First-principles data

| Compound | Symmetry | Theory | Result |
|---|---|---|---|
| yttrium tungsten nitride Y₃WN₅ | P6₃mc, No. 186 | DFT-r2SCAN | unit cell volume 1116 Å³; number of formula units Z 8 |
| aluminum sulfide Al₂S₃ | Pna2₁, No. 33 | DFT-r2SCAN | cell volume V (40 atoms) 730.1 Å³ |
| WNbCSi | Pmm2, No. 25 | PET-OMat-S (machine-learned potential) | cell volume V 55.20 Å³; number of formula units Z 1 |
| magnesium zinc cadmium oxide Mg₄ZnCdO₆ | C2, No. 5 | DFT-r2SCAN | unit cell volume (24 atoms) 241.5 Å³ |
| Ga₂Al₂NP₃ | P1, No. 1 | GFN1-xTB (tight binding) | cell volume V (Z = 1) 154.6 Å³ |
| SbOCl2Br | C2/m | vdW-DF-C09 | volume of the conventional unit cell (Z = 4) 461.9 Å³; volume per atom 23.09 Å³ |
| Mg-Ag-Al compound Mg₃Ag₂Al | Fd3̄m, No. 227 | DFT-r2SCAN | unit cell volume 1821 Å³; number of formula units Z 16; volume per atom 18.97 Å³ |
| Ni₆SbAs | P4/mmm, No. 123 | DFT-r2SCAN | unit cell volume 95.52 Å³; number of formula units Z 1; volume per atom 11.94 Å³ |
| Ge₄Si₃C | P3m1, No. 156 | DFT-r2SCAN | unit-cell volume (8 atoms) 151.1 Å³ |
| manganese selenide Mn₃Se₄ | Fd3̄m, No. 227 | DFT-r2SCAN | conventional cell volume (56 atoms) 1256 Å³; volume per atom 22.43 Å³ |
| WC-type TaC | - | DFT (LDA) | unit cell volume 22.17 Å³; number of atoms in the cell 2; volume per atom 11.08 Å³ |
| strontium molybdenum selenide SrMoSe₄ | I4₁/amd, No. 141 | optB88-vdW | cell volume 780.5 Å³; number of formula units Z 4; volume per atom 32.52 Å³ |
| full-Heusler Co₂FeGe | - | LAK | unit cell volume (16 atoms) 193.3 Å³ |
| ordered PuAs₀.₇₅P₀.₂₅ | Pm3̄m, No. 221 | DFT-r2SCAN | unit-cell volume 202.2 Å³; number of atoms in the cell 8 |
| K4Ag6BaF24 | P1 | DFT-r2SCAN | unit-cell volume (Z = 1) 599.5 Å³ |
| Rh-In-Al compound Rh₄InAl₃ | P4/mmm, No. 123 | PET-MAD-S 1.6 (machine-learned potential) | volume of the conventional unit cell 112.9 Å³; number of formula units Z 1 |